Simulation summary

- TiMoN in R3m: GGA-PBEsol cell volume (hexagonal axes, 9 atoms) 107.5 Å³